Calculated properties

lanthanum oxynitrate (P-62c, No. 190), (10-10) surface plane | HSE06, with the vacuum from r2SCAN | surface ionisation energy (IE) of the most stable crystal face calculated with HSE06: 5.73 eV